First-principles data

Compound, Symmetry, Theory, Remark, Result
Ta2WVS8, P3m1, rev-vdW-DF2, doubtful; another spin order may be lower, total spin moment 0.89 μB per formula unit
NaB₅C₁₀N₅, Cm, r2SCAN, -, magnetic moment 0.00 μB per formula unit
InC, F-43m, r2SCAN+rVV10, -, total spin moment 0.00 μB/formula unit
ZrMn₆Al₃As₃, P6̄m2, TPSS, another spin order may be lower, magnetic moment per formula unit 11.85 μB